formula & symmetry & system & theory & remark & result & lab value \\
\hline
Sr2NiAu3Zn4 & Amm2, No. 38 & - & MACE-MPA-0 (machine-learned potential) & - & bulk modulus B0 60 GPa & - \\
CuAu5Zn6 & Immm, No. 71 & - & DFT-r2SCAN & - & average volume per atom 15.2 Å³ per atom & - \\
Zr2NbAl & P4/mmm, No. 123 & - & DFT-r2SCAN & - & Re(ε) at 633 nm 3.1; ε″(633 nm) 20 & - \\
C2H2BF3IN & P21/c, No. 14 & - & DFT-HSE06 & - & theoretical bandgap 3.97 eV & - \\
Co2Rh4Ir3 & C2/m, No. 12 & - & DFT-r2SCAN & - & total magnetic moment per atom 0.00 μB per atom & - \\
scandium sesquitelluride (Sc2Te3) & C2/c, No. 15 & - & r2SCAN+rVV10 & - & distance to the convex hull 40 meV atom⁻¹; atomisation energy per atom 4.59 eV atom⁻¹; theoretical density 5.28 g/cc; spin-orbit-corrected formation energy per atom -1.394 eV atom⁻¹ & Sc2Te3 (hexagonal): density = 5.29 g/cm³ (298 K); Sc2Te3 (phase not stated): cohesive energy = 4.38 eV per atom (heats of formation) \\
YGe(010)/Ca3BiN(110) interface & - & - & r2SCAN+rVV10 & this method failed a lab check: work of separation & work of separation per unit area 1.01 J/m² & - \\
HfZnGa & C2/m & - & DFT-r2SCAN & - & volume-normalised absorption cross-section of a small spherical particle in water over 400–700 nm 12 μm²/μm³; volume-normalised absorption cross-section of a small spherical particle in water over 700–1350 nm 5.8 μm²/μm³ & - \\
K contact to GaAs(110) & - & - & DFT-r2SCAN & - & interfacial energy per unit area (γ_int) -0.34 J/m² & - \\
Ra2CuO3 & Cmcm, No. 63 & - & r2SCAN+U & - & bulk modulus B0 81 GPa & - \\
Fr2PuCl6 & P-3m1, No. 164 & - & r2SCAN+U & - & zz component of the Fr electric-field-gradient tensor in its principal axis system 1.92 ×10²¹ V/m²; ηQ(Fr) 0.00; zz component of the Cl electric-field-gradient tensor in its principal axis system 5.06 ×10²¹ V/m²; ηQ(Cl) 0.07; unsigned quadrupole coupling constant (QCC) of Cl 9.99 MHz; max. NQR freq. (Cl) 5.00 MHz & - \\
Sc2PtCuGa4 & Amm2, No. 38 & - & DFT-r2SCAN & - & mean atoms-in-molecules (AIM) charge on Sc 1.57 e; mean atoms-in-molecules (AIM) charge on Pt -1.72 e; mean atoms-in-molecules (AIM) charge on Cu -0.74 e; mean atoms-in-molecules (AIM) charge on Ga -0.17 e & - \\
CoSi contact to N-terminated diamond(001) & - & - & DFT-r2SCAN & - & interfacial energy per unit area (γ_int) 3.60 J/m² & - \\
77In2O3-23GeO2 glass (mol%) & - & - & r2SCAN with HSE06's shift & a learned potential made the glass & index of refraction at 633 nm 2.088 & - \\
CaYGa3O7 & Cmm2 & - & DFT-r2SCAN & - & distance to the convex hull 57 meV atom⁻¹; atomisation energy per atom 5.54 eV atom⁻¹; theoretical density 4.71 g/cc & - \\
fluorite calcium difluoride & - & geometry optimized with r2SCAN & RPA & - & heat of formation -4.19 eV atom⁻¹ & formation enthalpy = -1219.6 kJ/mol, or -4.2134 eV/atom (fluorite, 298.15 K) \\